Calculated properties

formula  space group  functional  remark  result
ScHf$_3$Pd$_4$  Pm  DFT-r2SCAN  -  elastic constant (C46) 2.6 GPa
Ba$_2$IrGa  R3m  r2SCAN+rVV10  -  elastic constant (C11) 47.3 GPa; elastic constant (C12) 34.3 GPa; elastic constant (C13) 6.6 GPa; elastic constant (C33) 23.7 GPa; elastic constant (C44) 1.1 GPa; elastic constant (C14) 0.5 GPa
Nb$_2$Fe$_3$Co  R-3m  DFT-r2SCAN  -  elastic constant (C11) 291 GPa; elastic constant (C12) 108 GPa; elastic constant (C13) 119 GPa; elastic constant (C33) 324 GPa; elastic constant (C44) 89.9 GPa; elastic constant (C14) 11.4 GPa
Ag$_6$Zn  R-3m  DFT-r2SCAN  elastically unstable  elastic constant (C11) 146 GPa; elastic constant (C12) 90.5 GPa; elastic constant (C13) 69.0 GPa; elastic constant (C33) 174 GPa; elastic constant (C44) 10.3 GPa; elastic constant (C14) 22.5 GPa
Au$_2$Al$_2$Bi  I4/mmm  DFT-r2SCAN  -  elastic constant (C11) 121 GPa; elastic constant (C12) 91.2 GPa; elastic constant (C13) 73.2 GPa; elastic constant (C33) 166 GPa; elastic constant (C44) 42.2 GPa; elastic constant (C66) 28.0 GPa
Y2Pt3InSi4  P-4m2  DFT-r2SCAN  -  elastic constant (C11) 200 GPa; elastic constant (C12) 92.9 GPa; elastic constant (C13) 129 GPa; elastic constant (C33) 198 GPa; elastic constant (C44) 55.7 GPa; elastic constant (C66) 49.7 GPa
cubic Laves phase GdNi$_2$  -  DFT-r2SCAN  -  elastic constant (C11) 176 GPa; elastic constant (C12) 99.6 GPa; elastic constant (C44) 57.2 GPa
NbAs  Cmcm  DFT-r2SCAN  -  elastic constant (C44) 68.1 GPa; elastic constant (C55) 116 GPa; elastic constant (C66) 110 GPa
Ba2TiOF6  Cc  DFT-r2SCAN  -  elastic constant (C11) 99.9 GPa; elastic constant (C12) 42.2 GPa; elastic constant (C13) 39.4 GPa; elastic constant (C22) 94.9 GPa; elastic constant (C23) 50.2 GPa; elastic constant (C33) 111 GPa
Ba$_5$As$_2$O$_2$  Fmmm  r2SCAN+rVV10  -  elastic constant (C44) 17.2 GPa; elastic constant (C55) 17.6 GPa; elastic constant (C66) 1.7 GPa
AgInZrTe$_3$  P2$_1$/m  r2SCAN+rVV10  -  elastic constant (C44) 21.0 GPa; elastic constant (C55) 15.7 GPa; elastic constant (C66) 31.1 GPa; elastic constant (C15) -1.6 GPa; elastic constant (C25) 2.3 GPa; elastic constant (C35) 8.3 GPa
Y$_2$Ru$_3$Cu  R-3m  DFT-r2SCAN  -  elastic constant (C11) 202 GPa; elastic constant (C12) 167 GPa; elastic constant (C13) 92.0 GPa; elastic constant (C33) 223 GPa; elastic constant (C44) 42.0 GPa; elastic constant (C14) 7.9 GPa
BaRuAl4  Pmma  DFT-r2SCAN  -  elastic constant (C11) 115 GPa; elastic constant (C12) 45.0 GPa; elastic constant (C13) 26.3 GPa; elastic constant (C22) 119 GPa; elastic constant (C23) 32.6 GPa; elastic constant (C33) 75.9 GPa
Sr$_2$AgIrO$_6$  P-1  DFT-r2SCAN  -  elastic constant (C45) -4.8 GPa; elastic constant (C46) 3.6 GPa; elastic constant (C56) -6.1 GPa
MnSn2Te4  C2/m  r2SCAN+rVV10  -  elastic constant (C46) 6.6 GPa
NaVO(AsO$_4$)  P2$_1$/c  r2SCAN+U  -  elastic constant (C44) 40.5 GPa; elastic constant (C55) 59.2 GPa; elastic constant (C66) 50.4 GPa; elastic constant (C15) 22.9 GPa; elastic constant (C25) 8.0 GPa; elastic constant (C35) 12.7 GPa
Nb$_5$Ga$_3$  I4/mcm  DFT-r2SCAN  -  elastic constant (C11) 339 GPa; elastic constant (C12) 96.5 GPa; elastic constant (C13) 104 GPa; elastic constant (C33) 298 GPa; elastic constant (C44) 56.3 GPa; elastic constant (C66) 109 GPa
La$_6$Ag$_2$Zn  P-3m1  DFT-r2SCAN  -  elastic constant (C11) 61.3 GPa; elastic constant (C12) 34.8 GPa; elastic constant (C13) 23.5 GPa; elastic constant (C33) 73.3 GPa; elastic constant (C44) 13.5 GPa; elastic constant (C14) -1.7 GPa
Cd$_2$V$_2$O$_7$  P-1  DFT-r2SCAN  -  elastic constant (C44) 28.4 GPa; elastic constant (C55) 46.8 GPa; elastic constant (C66) 41.2 GPa; elastic constant (C14) 4.5 GPa; elastic constant (C15) -11.6 GPa; elastic constant (C16) -19.8 GPa
BaV$_2$TeO$_8$  P2$_1$/c  DFT-r2SCAN  -  elastic constant (C11) 50.4 GPa; elastic constant (C12) 36.9 GPa; elastic constant (C13) 22.9 GPa; elastic constant (C22) 99.7 GPa; elastic constant (C23) 23.7 GPa; elastic constant (C33) 71.4 GPa
ScMoC2  R-3m  DFT-r2SCAN  -  elastic constant (C11) 511 GPa; elastic constant (C12) 120 GPa; elastic constant (C13) 144 GPa; elastic constant (C33) 472 GPa; elastic constant (C44) 188 GPa; elastic constant (C14) 34.3 GPa
Mg2Pd4Cu3  C2/m  DFT-r2SCAN  -  elastic constant (C46) -4.0 GPa
Ba$_2$GeAsN  P2$_1$/m  r2SCAN+rVV10  -  elastic constant (C44) 24.1 GPa; elastic constant (C55) 33.2 GPa; elastic constant (C66) 19.4 GPa; elastic constant (C15) -11.0 GPa; elastic constant (C25) 6.1 GPa; elastic constant (C35) -12.2 GPa
Cu2ZnGeSe2S2  Fmm2  DFT-r2SCAN  -  elastic constant (C44) 43.8 GPa; elastic constant (C55) 46.3 GPa; elastic constant (C66) 20.1 GPa
Sr(BF4)F  C2/c  DFT-r2SCAN  elastically unstable  elastic constant (C44) -2.7 GPa; elastic constant (C55) 28.5 GPa; elastic constant (C66) 2.1 GPa; elastic constant (C15) -18.3 GPa; elastic constant (C25) -1.3 GPa; elastic constant (C35) 7.5 GPa
BaCu(SeO$_4$)$_2$  P-1  DFT-r2SCAN  -  elastic constant (C11) 134 GPa; elastic constant (C12) 38.2 GPa; elastic constant (C13) 40.5 GPa; elastic constant (C22) 85.6 GPa; elastic constant (C23) 31.1 GPa; elastic constant (C33) 59.1 GPa
FeVO$_4$  P-1  r2SCAN+U+rVV10  -  elastic constant (C24) 0.1 GPa; elastic constant (C25) -5.4 GPa; elastic constant (C26) -23.1 GPa; elastic constant (C34) 0.1 GPa; elastic constant (C35) -23.8 GPa; elastic constant (C36) -18.4 GPa
Pd$_2$CrSe$_6$  C2/m  r2SCAN+rVV10  elastically unstable  elastic constant (C11) 54.1 GPa; elastic constant (C12) 42.5 GPa; elastic constant (C13) 32.2 GPa; elastic constant (C22) 108 GPa; elastic constant (C23) 43.8 GPa; elastic constant (C33) 94.2 GPa
AgHgSI  Pmma  r2SCAN+rVV10  -  elastic constant (C11) 27.6 GPa; elastic constant (C12) 28.5 GPa; elastic constant (C13) 28.3 GPa; elastic constant (C22) 51.2 GPa; elastic constant (C23) 34.1 GPa; elastic constant (C33) 47.2 GPa
MgSnP$_2$O$_7$  P-1  DFT-r2SCAN  -  elastic constant (C45) -5.8 GPa; elastic constant (C46) 6.4 GPa; elastic constant (C56) -6.6 GPa
TiV$_3$O$_8$  Cc  r2SCAN+U and HSE06  -  elastic constant (C11) 247 GPa; elastic constant (C12) 110 GPa; elastic constant (C13) 153 GPa; elastic constant (C22) 248 GPa; elastic constant (C23) 122 GPa; elastic constant (C33) 266 GPa
PbSe  Cmcm  r2SCAN+rVV10  elastically unstable  elastic constant (C44) 13.4 GPa; elastic constant (C55) 60.4 GPa; elastic constant (C66) -0.6 GPa